Simulation summary

At the r²SCAN+U level, AlMoO(PO4)2 in I4cm shows a unit-cell volume of 686.4 Å³ and a number of formula units Z of 4.
At the MACE-MPA-0 (machine-learned potential) level, lead bismuth oxide (Pb4Bi2O9) in No. 164 shows a unit cell volume of 256.6 Å³ and a number of formula units Z of 1.
According to DFT (PBEsol), Ag2O in R-3m has a unit cell volume (hexagonal axes) of 246.5 Å³, a number of atoms in the cell of 18 and a volume per atom of 13.69 Å³.
At the DFT (PBEsol) level, wurtzite MgTe in No. 186 shows a cell volume V (4 atoms) of 133.3 Å³ and a volume per atom of 33.33 Å³.
At the r2SCAN meta-GGA level, indium aluminum antimonide (InAlSb2) in No. 156 shows a unit-cell volume of 129.0 Å³ and a number of formula units Z of 1.
At the r²SCAN+rVV10 level, TiBrCl in R3m shows a conventional cell volume (hexagonal axes) of 215.9 Å³ and a number of atoms in the cell of 9.
At the EAM (force field) level, the Ni-Mo compound Ni2Mo in No. 194 shows a unit cell volume of 153.4 Å³ and a number of formula units Z of 4.
At the DFT (PBE) level, Cd1 Pb1 S1 Te1 in No. 59 shows a unit cell volume (Z = 2) of 222.6 Å³ and a volume per atom of 27.82 Å³.
At the HSE06 hybrid DFT level, TlPbF3 in R3c shows a unit cell volume (hexagonal axes) of 630.0 Å³ and a number of formula units Z of 6.
At the r²SCAN+rVV10+SOC level, the Ba-Ag-In-Pb compound Ba2Ag4InPb3 in No. 115 shows a unit cell volume (10 atoms) of 274.4 Å³ and a volume per atom of 27.44 Å³.
According to r²SCAN+rVV10, cesium mercury chloride (Cs6HgCl8) in No. 148 has a unit cell volume (hexagonal axes) of 1635 Å³ and a number of atoms in the cell of 45.
According to r2SCAN meta-GGA, TiSnSi in Cmcm has a cell volume V of 2964 Å³ and a number of formula units Z of 52.
At the DFT (PBEsol) level, ordered PtSi0.25Sn0.75 in No. 6 shows a volume of the unit cell of 145.9 Å³ and a number of atoms in the cell of 8.
According to PET-OMat-S (machine-learned potential), Sb in Im-3m has a unit cell volume (2 atoms) of 54.54 Å³.
According to r2SCAN meta-GGA, lanthanum nickel copper carbide (La47Ni15CuC) in No. 8 has a volume of the conventional unit cell (Z = 2) of 3814 Å³.
At the r2SCAN meta-GGA level, La3Pt2Ge4 in C2/m shows a unit cell volume (Z = 2) of 419.4 Å³.